compound & symmetry & theory & remark & E_f [eV per atom] \\
\hline
BaLaNi2As2 & P-3m1 & HSE06 hybrid DFT & doubtful: it includes the strain energy of another functional's geometry & -1.04 \\